First-principles data

- Sr₂Pd₄ZnAs₃ (P4̄m2): r²SCAN formation energy -0.81 eV per atom
- LaEuPd₂As₂ (P3̄m1): r²SCAN field gradient Vzz (La) -0.88 ×10²¹ V/m², field gradient's asymmetry (La) 0.05, quadrupole coupling size (La) 4.40 MHz, highest NQR line (La) 0.944 MHz, field gradient Vzz (Eu) -2.36 ×10²¹ V/m², field gradient's asymmetry (Eu) 0.12
- NaTa₃N₅ (Cmcm), holes in the valence band: HSE06+SOC highest power factor over relaxation time (600 K) 0.89 ×10¹⁰ W/(m K² s), highest power factor over relaxation time (900 K) 1.1 ×10¹⁰ W/(m K² s)
- NiCuAl₂ (P4/mmm): HSE elastic constant C13 123.4 GPa, elastic constant C33 198.3 GPa, elastic constant C44 115.3 GPa, Poisson's ratio (Hill average) 0.295, longitudinal speed of sound in a polycrystal 6.397 km/s, transverse speed of sound in a polycrystal 3.451 km/s